DFT results

* AsGa$_3$Se$_2$ in P3m1: r²SCAN+rVV10 unit cell volume 143.6 Å³, number of atoms in the cell 6
* GeSc$_4$Te$_4$ in C2/m: PET-MAD-S 1.6 (machine-learned potential) unit cell volume (Z = 2) 484.9 Å³, volume per atom 26.94 Å³
* HfRh$_2$Si in Fm-3m: r2SCAN meta-GGA volume of the conventional unit cell (Z = 4) 239.0 Å³
* Pb$_3$SSe$_2$ in Immm: DFT (PBEsol) volume of the unit cell 328.6 Å³, number of atoms in the cell 12
* FrHgRaSb in F-43m: r2SCAN meta-GGA cell volume V 687.7 Å³, number of atoms in the cell 16
* Zr3N2 in Immm: HSE06 hybrid DFT cell volume V (Z = 2) 144.5 Å³, volume per atom 14.45 Å³
* AlCaMnO$_4$ in Pc: r²SCAN+U conventional cell volume 281.7 Å³, number of atoms in the cell 28
* Au$_3$CsTe$_2$ in P-3m1: r2SCAN meta-GGA cell volume 214.8 Å³, number of formula units Z 1, volume per atom 35.80 Å³
* Janus SSeSn: PET-MAD-S 1.6+D3(BJ) (machine-learned potential) unit-cell volume 73.16 Å³, number of atoms in the cell 3, volume per atom 24.39 Å³
* ordered CGe$_{0.6}$Si$_{0.4}$ in R3m: r2SCAN meta-GGA unit cell volume (hexagonal axes) 345.6 Å³, number of atoms in the cell 30
* RhPdSb in P4/nmm: r2SCAN meta-GGA unit cell volume (Z = 2) 105.4 Å³
* TiAl3 in Cmmm: DFT (PBE) cell volume V 130.0 Å³, number of formula units Z 2, volume per atom 16.25 Å³